crystal & symmetry & functional & result \\
\hline
ZnTiSb$_2$O$_6$ & #1 & DFT (r2SCAN) & Ti NQCC (absolute value) 23.0 MHz; highest-frequency Ti NQR line 4.58 MHz \\
SrCaAu2In4 & Amm2 & DFT (r2SCAN) & Ca NQCC (absolute value) 1.84 MHz; highest-frequency Ca NQR line 0.371 MHz \\
BaScBSe$_4$ & #11 & DFT (r2SCAN) & Sc NQCC (absolute value) 16.1 MHz; highest-frequency Sc NQR line 3.17 MHz; V$_{zz}$ at the B nucleus 0.27 ×10²¹ V/m²; B-site field-gradient asymmetry parameter 0.27; B NQCC (absolute value) 0.264 MHz; highest-frequency B NQR line 0.133 MHz \\
Na$_2$ZnSbH & #11 & DFT (r2SCAN) & Sb NQCC (absolute value) 118 MHz; highest-frequency Sb NQR line 34.7 MHz; V$_{zz}$ at the H nucleus 0.87 ×10²¹ V/m²; H-site field-gradient asymmetry parameter 0.03; H NQCC (absolute value) 0.060 MHz; highest-frequency H NQR line 0.045 MHz \\
LaAu$_2$ZnGa$_2$ & #164 & DFT (r2SCAN) & Zn NQCC (absolute value) 1.59 MHz; highest-frequency Zn NQR line 0.478 MHz; V$_{zz}$ at the Ga nucleus 3.25 ×10²¹ V/m²; Ga-site field-gradient asymmetry parameter 0.00; Ga NQCC (absolute value) 13.5 MHz; highest-frequency Ga NQR line 6.73 MHz \\
HfNbCr & #74 & DFT (r2SCAN) & Nb NQCC (absolute value) 39.5 MHz; highest-frequency Nb NQR line 6.09 MHz; V$_{zz}$ at the Cr nucleus -1.16 ×10²¹ V/m²; Cr-site field-gradient asymmetry parameter 0.76; Cr NQCC (absolute value) 4.20 MHz; highest-frequency Cr NQR line 2.29 MHz \\
BaSrAu$_2$P$_2$ & #164 & DFT (r2SCAN) & Sr NQCC (absolute value) 7.92 MHz; highest-frequency Sr NQR line 1.32 MHz; V$_{zz}$ at the P nucleus -6.92 ×10²¹ V/m²; P-site field-gradient asymmetry parameter 0.00 \\
KZn₂Ge₂ & I4/mmm & DFT (r2SCAN) & Zn NQCC (absolute value) 6.57 MHz; highest-frequency Zn NQR line 1.97 MHz; V$_{zz}$ at the Ge nucleus 3.35 ×10²¹ V/m²; Ge-site field-gradient asymmetry parameter 0.00; Ge NQCC (absolute value) 15.9 MHz; highest-frequency Ge NQR line 2.64 MHz \\
Sr$_2$MgCu$_3$As$_4$ & #115 & DFT (r2SCAN) & Mg NQCC (absolute value) 0.464 MHz; highest-frequency Mg NQR line 0.139 MHz \\
Rb2NbCl4F2 & C2/m & r2SCAN+rVV10 & Nb NQCC (absolute value) 19.4 MHz; highest-frequency Nb NQR line 3.23 MHz; V$_{zz}$ at the F nucleus 1.59 ×10²¹ V/m²; F-site field-gradient asymmetry parameter 0.30 \\
Rb2CaThTe4 & P2/m & r2SCAN+rVV10 & Th NQCC (absolute value) 990 MHz; highest-frequency Th NQR line 282 MHz \\
CsHgAsS$_3$ & #14 & r2SCAN+rVV10 & As NQCC (absolute value) 147 MHz; highest-frequency As NQR line 74.9 MHz \\
NaGd$_2$CuS$_4$ & #63 & DFT (r2SCAN) & Gd NQCC (absolute value) 55.8 MHz; highest-frequency Gd NQR line 28.2 MHz; V$_{zz}$ at the Cu nucleus 2.12 ×10²¹ V/m²; Cu-site field-gradient asymmetry parameter 0.70; Cu NQCC (absolute value) 11.3 MHz; highest-frequency Cu NQR line 6.09 MHz \\
AuInZrTe3 & P21/m & r2SCAN+rVV10 & Zr NQCC (absolute value) 16.0 MHz; highest-frequency Zr NQR line 4.78 MHz \\
Mg$_2$RuAl & #99 & DFT (r2SCAN) & Al NQCC (absolute value) 7.00 MHz; highest-frequency Al NQR line 2.10 MHz \\
Ca$_2$MnAlO$_6$ & #14 & r2SCAN+U & Mn NQCC (absolute value) 1.38 MHz; highest-frequency Mn NQR line 0.372 MHz; V$_{zz}$ at the Al nucleus -0.06 ×10²¹ V/m²; Al-site field-gradient asymmetry parameter 0.93; Al NQCC (absolute value) 0.205 MHz; highest-frequency Al NQR line 0.055 MHz \\
Zr4As3 & I-43d & DFT (r2SCAN) & As NQCC (absolute value) 60.9 MHz; highest-frequency As NQR line 30.4 MHz \\
Cu$_2$MoO$_4$ & #70 & DFT (r2SCAN) & Mo NQCC (absolute value) 0.612 MHz; highest-frequency Mo NQR line 0.181 MHz; V$_{zz}$ at the O nucleus 4.14 ×10²¹ V/m²; O-site field-gradient asymmetry parameter 0.24; O NQCC (absolute value) 2.57 MHz; highest-frequency O NQR line 0.761 MHz \\
Sr2Pt3Zn & P63/mmc & DFT (r2SCAN) & Zn NQCC (absolute value) 21.6 MHz; highest-frequency Zn NQR line 6.48 MHz \\
PdAsS & Pmn21 & DFT (r2SCAN) & S NQCC (absolute value) 14.1 MHz; highest-frequency S NQR line 7.89 MHz \\
GaHfCl5 & C2/c & r2SCAN+rVV10 & Hf NQCC (absolute value) 2438 MHz; highest-frequency Hf NQR line 511 MHz \\
La$_2$AlGe$_6$ & #12 & DFT (r2SCAN) & Al NQCC (absolute value) 5.07 MHz; highest-frequency Al NQR line 1.36 MHz \\
MgAg3Zn & C2/c & DFT (r2SCAN) & Zn NQCC (absolute value) 2.36 MHz; highest-frequency Zn NQR line 0.689 MHz \\
Ca$_2$Co$_2$RhIr$_2$B$_4$ & #69 & DFT (r2SCAN) & B NQCC (absolute value) 0.685 MHz; highest-frequency B NQR line 0.345 MHz \\